{"compound": "WMoSe3S", "space_group": "P3m1", "method": "r2SCAN+rVV10", "electron density of states mass [m_e]": 1.2, "effective density of conduction states at 300 K [per cm³]": 3.3e+19, "distance to the next conduction band [eV]": 0.91, "hole mass [m_e]": 1.2, "hole density of states mass [m_e]": 1.0, "effective density of valence states at 300 K [per cm³]": 2.6e+19}
{"compound": "WBr3Cl", "space_group": "P-1", "method": "r2SCAN+U+rVV10", "mean spins with what they induce (W) [μB]": 2}
{"compound": "β-Nb2C", "space_group": "P-31m", "system": "(10-10) surface, 10.9 Å film", "method": "HSE06 hybrid DFT", "remark": "doubtful: it includes the strain energy of another functional's geometry", "surface energy [J/m²]": 3.19}
{"compound": "amorphous Zr40Hf32Al28 oxide", "method": "r2SCAN+rVV10", "remark": "a learned potential made the glass", "density [g/cm³]": 6.392, "Young's modulus [GPa]": 146.974, "mean coordination of the cations": 5.995, "mean bond length [Å]": 2.058, "formation energy [eV/atom]": -3.566}
{"compound": "copper vanadium selenide", "space_group": "P-43m", "system": "T = 300 K", "method": "r2SCAN meta-GGA", "cubic forces at classical thermal displacements percent of harmonic": 19, "four phonon percent of heat carrying phonons scattering": 13, "tunnelling percent of conductivity": 1}
{"compound": "BiBa5SbO2", "space_group": "Cm", "method": "PBEsol+D3", "energy of formation [eV per atom]": -1.86}
{"compound": "BiAgCa", "space_group": "P63mc", "system": "Pm_{Ca}, Δμ at the growth limit of lowest defect ΔHf", "method": "r2SCAN+rVV10 with HSE06 band edges", "formation energy with Fermi level in mid gap [eV]": 0.84}
{"compound": "Bi4Mg2SrBa2", "space_group": "C2/m", "method": "DFT (PBEsol)", "energy of formation [eV per atom]": -0.77}
{"compound": "Zn3(AsO4)2", "space_group": "P21/c", "system": "N on O's site, site 4e at 0.18 0.63 0.75", "method": "r2SCAN with HSE06 band edges", "zero phonon line (hole capture at charge -1) [eV]": 2.50}
{"compound": "AlAg2TeSe4", "space_group": "P1", "method": "r2SCAN+rVV10", "field gradient Vzz (Al) [×10²¹ V/m²]": 0.55, "field gradient's asymmetry (Al)": 0.99, "quadrupole coupling size (Al) [MHz]": 1.96, "highest NQR line (Al) [MHz]": 0.519, "field gradient Vzz (Te) [×10²¹ V/m²]": -68.5, "field gradient's asymmetry (Te)": 0.19}
{"compound": "monoclinic zirconium oxide", "system": "Na_{i}, Δμ at the growth limit of lowest defect ΔHf", "method": "r2SCAN with HSE06 band edges", "remark": "further charges may be stable", "formation energy with Fermi level in mid gap [eV]": 0.75}
{"compound": "W5NbTa4", "space_group": "P4/mmm", "method": "r2SCAN meta-GGA", "shear modulus [GPa]": 71.6, "Young's modulus [GPa]": 196, "Poisson ratio": 0.37, "density [g/cm³]": 17.1, "hydrostatic bulk modulus [GPa]": 253, "universal anisotropy index": 0.14}